Simulation summary

Crystal & Symmetry & Functional & P type limit above valence band [eV] & N type limit below conduction band [eV] \\
\hline
Au$_{3}$Y$_{3}$Sb$_{4}$ & I-43d & r2SCAN with HSE06 band edges & -0.24 & -0.19 \\